Simulation summary

ordered In0.375Ga0.25Al0.375N (No. 156)
functional: PBE
unit cell volume: 206.2 Å³
number of atoms in the cell: 16

Ni2In-type SrH2
functional: r²SCAN
unit cell volume: 83.22 Å³
number of formula units Z: 2
volume per atom: 13.87 Å³

LiMn2IO6 (No. 146)
functional: r²SCAN
cell volume V (hexagonal axes, 30 atoms): 342.8 Å³

Hf3Al5 (Pmmm)
functional: PBEsol
cell volume (Z = 1): 140.9 Å³

Ga3Ge2 (No. 166)
functional: MACE-MPA-0 (machine-learned potential)
remark: doubtful: it relaxed to a cell whose proportions differ from the given one's by over 8%
conventional cell volume (hexagonal axes, 15 atoms): 298.8 Å³
volume per atom: 19.92 Å³

Si3GeSn2 (No. 8)
functional: revPBE
cell volume: 316.1 Å³
number of atoms in the cell: 12

YMoB4 (P6/mmm)
functional: PET-OMat-S (machine-learned potential)
unit-cell volume: 60.89 Å³
number of formula units Z: 1

WAs (No. 62)
functional: TPSS
unit cell volume (8 atoms): 129.7 Å³

BeCd4S5 (I-4)
functional: SevenNet-0 (machine-learned potential)
cell volume V: 465.1 Å³
number of formula units Z: 2

Mg2ZrTiIr2Zn2 (P-4m2)
functional: SOGGA
unit cell volume (8 atoms): 125.0 Å³
volume per atom: 15.62 Å³

CuSe (P63/mmc)
functional: SevenNet-0 (machine-learned potential)
volume of the conventional unit cell: 67.42 Å³
number of atoms in the cell: 4
volume per atom: 16.86 Å³

Sc2Al2AsS3 (Imm2)
functional: PET-OMAD-S (machine-learned potential)
unit cell volume: 284.0 Å³
number of atoms in the cell: 16

Li7O2I3 (No. 139)
functional: PBEsol
volume of the unit cell: 389.5 Å³
number of formula units Z: 2

Sb2Te3 (No. 166)
functional: rev-vdW-DF2
unit cell volume (hexagonal axes, Z = 6): 956.9 Å³
volume per atom: 31.90 Å³

YAlO3 (No. 167)
functional: SevenNet-l3i5 (machine-learned potential)
volume of the conventional unit cell (hexagonal axes): 312.4 Å³
number of atoms in the cell: 30

MgCd4S5 (No. 82)
functional: r2SCAN+rVV10
unit cell volume: 488.8 Å³
number of formula units Z: 2